First-principles data

r²SCAN+U gives LaCrO4 [I41/amd] a largest sphere-integrated spin magnetic moment of 0.75 μB.
r²SCAN gives Pd₆SiZn₂ [P6̄2m, No. 189] a 4d-projected local density of states at the Fermi level per eV per palladium atom of 0.25, a 3d-projected local density of states at the Fermi level per eV per zinc atom of 0.010 and a 3p-projected local density of states at the Fermi level per eV per silicon atom of 0.42.
r²SCAN predicts that F₂OSeSm₂ [P6₃/m, No. 176] has an E_f of -3.73 eV/atom.
GGA-PBEsol gives AlGa₃In₃P₇ [R3m, No. 160] an incompressibility of 75 GPa.
r²SCAN gives NbMnSb [F-43m] (remark: metallic, and in good metals electrons carry most of the heat) a B/G ratio of 1.56, a longitudinal speed of sound of 5.05 km/s, a sound velocity v_T (shear mode) of 2.97 km/s, an average acoustic velocity of 3.29 km/s, a Debye temperature of 369 K and a minimum lattice thermal conductivity of 0.87 W/(m K).
HSE predicts that the (010) surface plane of CdHK₂Sb [P2₁/m, No. 11] (9.6 Å film) has a computed VBM–CBM gap of 1.91 eV.
r²SCAN gives L21 Co₂GaTa a net magnetic moment μ of 0.50 μB per atom.
r²SCAN+rVV10 gives Cd₅SeTe₄ [P3m1, No. 156] (remark: without LO-TO splitting) a maximum zone-center phonon frequency (no LO-TO splitting) of 192 cm^-1.
r²SCAN gives AgCrS₄Zr [Imma, No. 74] a per-atom electron population of the occupied Ag(4d) states of 9.8, a barycentre of the filled part of the Ag 4d band referenced to the valence band edge E_v of -3.34 eV, a per-atom electron population of the occupied Cr(3d) states of 4.7, a barycentre of the filled part of the Cr 3d band referenced to the valence band edge E_v of -2.29 eV, a per-atom electron population of the occupied Zr(4d) states of 2.5 and a per-atom electron population of the occupied S(3p) states of 4.7.
r²SCAN+rVV10 predicts that amorphous Pb10Te90 oxide (remark: a learned potential made the glass) has a harmonic heat capacity at 100 K of 0.178 J/g·K, a harmonic heat capacity at 150 K of 0.241 J/g·K, a harmonic heat capacity at 200 K of 0.288 J/g·K, a harmonic heat capacity at 250 K of 0.321 J/g·K, a harmonic heat capacity at 300 K of 0.346 J/g·K and a harmonic heat capacity at 400 K of 0.378 J/g·K.
MS2 gives SrBa2Te3 [P-3m1] (on the lattice of SrPb2Te3) a hole effective mass (harmonic mean over directions) of 0.343 m0.
r²SCAN shifted to the HSE06 gap gives Na₂PtS₂ [Cmc2₁, No. 36] a zero-frequency electronic refractive index of 2.39, a high-frequency dielectric constant of 5.70, a real part of the complex refractive index at 589 nm of 2.57, a long-wavelength refractive-index anisotropy of 0.529, a birefringence value (Δn) at λ = 589 nm of 0.651 and a direct-transition absorption onset at α = 1 × 10⁴ cm⁻¹ of 2.92 eV.
PBEsol+D3(BJ) gives Rb4ClBr3 [Pm-3m] (+2.4% uniaxial strain along [110], other dimensions held) a lowest zone-centre optic mode frequency (negative when imaginary) of 25.60 cm^-1.
r²SCAN+rVV10 predicts that a SiO₂ (001) [P4₁2₁2]/RbLaO₂ (101̄4) junction has an ideal work of separation (W_sep) of 1.85 J m⁻², a shortest nearest-neighbour distance across the interface of 1.57 Å and a dipole-induced potential shift at the interface of 3.60 eV.
r²SCAN predicts that Ca₃CrN₈Ta₃ [R3̄m, No. 166] has an electron band mass of 0.39 m0.
HSE03 predicts that BrI₅MnRb₂ [I4mm, No. 107] has a computed VBM–CBM gap of 0.00 eV.
r²SCAN predicts that the N 1s level in Hf₃N₄Ti [Pm3̄m, No. 221] (reference: TiN, in space group 225) has an electron binding energy with the Fermi level taken as zero of 397.60 eV, a XPS chemical shift of 0.43 eV, an initial-state contribution to the core-level shift of 0.33 eV and a final-state contribution to the CLS of 0.11 eV.
r²SCAN gives KBa2PaO5 [Immm] an effective mass of electrons along the crystallographic a axis of 1.1 m0, a m_e* along b of 1.6 m0 and an effective mass of electrons along the crystallographic c axis of 2.1 m0.
HSE06 with spin–orbit coupling gives valence-band holes in LaO₆Y₃ [C2, No. 5] (remark: The holes are so heavy that they may hop rather than move in bands, which the calculation assumes) a (S²σ/τ)_max at T = 300 K of 6.2 ×10¹⁰ W/(m K² s), a (S²σ/τ)_max at T = 600 K of 8.4 ×10¹⁰ W/(m K² s) and a (S²σ/τ)_max at T = 900 K of 9.4 ×10¹⁰ W/(m K² s).
r²SCAN+rVV10 gives BiIPo [P3m1, No. 156] an average partial charge on bismuth by Bader partitioning of 0.74 e, an average partial charge on polonium by Bader partitioning of -0.25 e and an average partial charge on iodine by Bader partitioning of -0.50 e.
r²SCAN gives Cr₃NPt [P4̄m2, No. 115] a largest sphere-integrated spin magnetic moment of 2.47 μB.
r²SCAN+rVV10 gives CdIn₄MnS₈ [P4̄, No. 81] a T_ord (mean field) of 24 K, a paramagnetic Curie temperature θ_p of -30 K, a bandwidth of the spin-wave dispersion of 2.8 meV and a maximum spin-wave velocity of 2.3 km/s.
HSE06 with spin–orbit coupling predicts that n-type conduction in Be₂GeP₄Sn [I4̄, No. 82] has a S at carrier concentration 1e+18 cm⁻³ and T = 300 K of -451 μV/K, a S at carrier concentration 1e+19 cm⁻³ and T = 300 K of -260 μV/K, a S at carrier concentration 1e+20 cm⁻³ and T = 300 K of -112 μV/K and a S at carrier concentration 1e+21 cm⁻³ and T = 300 K of -46 μV/K.
r²SCAN gives the (001) surface plane of LaZn₄ [Cmcm, No. 63] (terminated by half a layer of Zn over LaZn₂) a γ_surf of 1.12 J m⁻².